[r2SCAN] Si₃O₄ [C222]: cell volume V = 187.7 Å³, number of formula units Z = 2
[PET-OMat-S (machine-learned potential)] Li₃V₃NbO₈ [C2/m]: unit cell volume = 320.4 Å³, number of formula units Z = 2
[r2SCAN] ordered Sr₀.₅Ca₀.₅Ir₂ [F-43m]: unit cell volume = 441.4 Å³, number of atoms in the cell = 24, volume per atom = 18.39 Å³
[PBEsol] KBi₂ [Fd-3m]: cell volume (24 atoms) = 843.7 Å³
[r²SCAN+rVV10] NaOH [R3m]: conventional cell volume (hexagonal axes, 9 atoms) = 86.85 Å³
[PBEsol] HfV₂Pd₂ [Cmcm]: unit cell volume = 304.0 Å³, number of atoms in the cell = 20, volume per atom = 15.20 Å³
[PBEsol] Ta₂Nb₃VGe₄ [Amm2]: cell volume V (Z = 2) = 318.2 Å³, volume per atom = 15.91 Å³
[r2SCAN] CoNiSi [F-43m] (remark: doubtful): conventional cell volume (Z = 4) = 154.0 Å³
[r2SCAN] ZrGeTe [P4/nmm]: conventional cell volume = 143.2 Å³, number of formula units Z = 2, volume per atom = 23.87 Å³
[MACE-MPA-0 (machine-learned potential)] TaMo₂MnRu₂ [I4/mmm]: conventional cell volume = 353.5 Å³, number of formula units Z = 4
[r2SCAN] CaMn3Ge [Pm]: cell volume V (Z = 1) = 105.9 Å³, volume per atom = 21.17 Å³
[HSE06] Cu₃Ir₄Ge₂ [P-3m1]: cell volume V = 119.0 Å³, number of formula units Z = 1, volume per atom = 13.22 Å³
[r²SCANh] Ca₂RuGe₂ [C2/m]: unit cell volume = 431.6 Å³, number of atoms in the cell = 20
[PBE] Rb4Pb4Sn5 [I4]: cell volume V (26 atoms) = 1184 Å³, volume per atom = 45.54 Å³
[HSE06] SrZn₂Au₂Al₂ [R-3m]: unit cell volume (hexagonal axes, Z = 3) = 438.0 Å³
[r2SCAN] Sc₂CdGa [Immm]: cell volume V (8 atoms) = 161.4 Å³
[PBEsol] CoCu [P-6m2]: unit cell volume = 21.84 Å³, number of formula units Z = 1, volume per atom = 10.92 Å³
[PBEsol] PdAg₅ [Cmmm]: cell volume V = 194.6 Å³, number of atoms in the cell = 12, volume per atom = 16.22 Å³
[r2SCAN] VB₂ [I4₁/amd]: conventional cell volume (12 atoms) = 93.00 Å³
[HSE06] Na₆SnBr₈ [Fm-3m]: volume of the conventional unit cell (60 atoms) = 1762 Å³
[HSE12s] KAgSe [Cmcm]: unit cell volume (Z = 4) = 364.7 Å³
[PBEsol] LaScNi₂Ga₂ [P-3m1]: conventional cell volume (Z = 1) = 106.8 Å³
[r²SCAN+rVV10] MgSiTeO₅ [Cmcm]: cell volume V = 414.1 Å³, number of atoms in the cell = 32, volume per atom = 12.94 Å³
[r²SCAN+SOC] RhAu2Zn3 [P4/mmm]: unit-cell volume = 88.65 Å³, number of formula units Z = 1